Calculated properties

With BEEF-vdW, we obtain for CCu2Ta2 in R-3m, #166 a formation energy of -0.2 eV per atom.